1. LiAlO2 [Pna21]: r2SCAN meta-GGA cell volume V (Z = 4) 160.8 Å³
2. CdI2-type MgI2 [P-3m1]: DFT-LDA volume of the unit cell 97.94 Å³, number of atoms in the cell 3
3. Tl3AsS3 [R3m]: r2SCAN+rVV10 unit cell volume (hexagonal axes, 21 atoms) 554.6 Å³
4. Hf3B [P-3m1]: r2SCAN meta-GGA cell volume V 142.6 Å³, number of formula units Z 2
5. distrontium silicate (Sr2SiO4) [I4/mmm]: DFT (PBEsol) cell volume 166.1 Å³, number of atoms in the cell 14
6. tetragonal sodium tetrathiophosphate [P-421c]: HSE06 hybrid DFT conventional cell volume 346.2 Å³, number of formula units Z 2
7. AuAg2Zn [C2/m]: PET-OMat-S (machine-learned potential) cell volume 136.3 Å³, number of formula units Z 2
8. CaB2C2 [P4/mbm]: r2SCAN meta-GGA volume of the conventional unit cell 106.6 Å³, number of formula units Z 2
9. La2RuAlO6 [R-3]: r2SCAN meta-GGA volume of the conventional unit cell (hexagonal axes) 350.6 Å³, number of atoms in the cell 30
10. trigonal Se [P3121]: PET-MAD-S 1.6 (machine-learned potential) unit cell volume 93.74 Å³, number of atoms in the cell 3, volume per atom 31.25 Å³
11. Al2In2PAsSb2 [Fmm2]: r2SCAN meta-GGA cell volume V 895.2 Å³, number of atoms in the cell 32
12. GaAlSb2 [R3m]: r2SCAN meta-GGA volume of the conventional unit cell (hexagonal axes) 349.9 Å³, number of formula units Z 3
13. Al2SiS [I-42d]: r2SCAN meta-GGA unit cell volume (Z = 4) 345.1 Å³
14. wurtzite beryllium telluride [P63mc]: DFT (PBEsol) conventional cell volume (Z = 2) 88.35 Å³
15. MnPdN2 [I-42d]: PET-OMat-S (machine-learned potential) unit cell volume 181.2 Å³, number of atoms in the cell 16
16. Pd8CuAgIn6 [I4/mmm]: DFT (PBEsol) unit cell volume 523.4 Å³, number of atoms in the cell 32
17. Ba3Ta2O8 [R-3m]: HSE06 hybrid DFT unit cell volume (hexagonal axes, 39 atoms) 686.8 Å³, volume per atom 17.61 Å³
18. Ni2Ir2Pt [I4/mmm]: r2SCAN meta-GGA unit cell volume (Z = 2) 130.9 Å³, volume per atom 13.09 Å³
19. ordered Ta1.5Nb2.5Pt [Amm2]: DFT (PBEsol) volume of the unit cell (20 atoms) 339.9 Å³, volume per atom 16.99 Å³
20. Zr2CuP2 [P63/mmc]: r2SCAN meta-GGA volume of the conventional unit cell 164.8 Å³, number of atoms in the cell 10, volume per atom 16.48 Å³
21. GaTiN [Cmcm]: r2SCAN meta-GGA cell volume V (84 atoms) 1063 Å³
22. Ta2VRu5 [Pbam]: r2SCAN meta-GGA volume of the conventional unit cell (16 atoms) 233.5 Å³, volume per atom 14.59 Å³
23. Ce2ZrO6 [P-3m1]: DFT (PBEsol) unit cell volume 111.0 Å³, number of atoms in the cell 9, volume per atom 12.34 Å³
24. Ba3PtO4 [C2/m]: HSEsol volume of the unit cell 572.8 Å³, number of atoms in the cell 32